compound; symmetry; functional; result
orthorhombic Ba2InSmTe5; #36; revTPSS; "volume of the conventional unit cell 1317 Å³; number of formula units Z 4"
Ti3GaCN; P-3m1; r2SCAN meta-GGA; volume of the conventional unit cell (12 atoms) 145.7 Å³
Ag2SbBS4; Pmn21; r2SCAN meta-GGA; "volume of the conventional unit cell (16 atoms) 327.7 Å³; volume per atom 20.48 Å³"
trigonal SiW2; #164; BEEF-vdW; "volume of the conventional unit cell (Z = 1) 45.36 Å³; volume per atom 15.12 Å³"
trigonal Mg2SSe; #156; DFT (PBEsol); volume of the conventional unit cell (4 atoms) 97.06 Å³
tetragonal Hf4Sn2TiZr; #139; DFT (PBEsol); volume of the conventional unit cell (16 atoms) 327.8 Å³
rhombohedral CHf2NZr; #160; TPSS; "volume of the conventional unit cell (hexagonal axes) 220.2 Å³; number of atoms in the cell 15"
In(SeO4)(OH); P21/c; HSE06+D3; "volume of the conventional unit cell 400.0 Å³; number of atoms in the cell 32"
tetragonal In2S4Te; #87; PET-OMAD-S (machine-learned potential); "volume of the conventional unit cell 351.4 Å³; number of atoms in the cell 14; volume per atom 25.10 Å³"
Zr4AlGe7; I-4m2; r2SCAN meta-GGA; "volume of the conventional unit cell (Z = 2) 435.6 Å³; volume per atom 18.15 Å³"
monoclinic Au3BiSe4; #12; PET-OMAD-S (machine-learned potential); volume of the conventional unit cell (Z = 2) 357.1 Å³
rhombohedral Co5Ru2; #166; PET-OMat-S (machine-learned potential); "volume of the conventional unit cell (hexagonal axes) 251.0 Å³; number of formula units Z 3"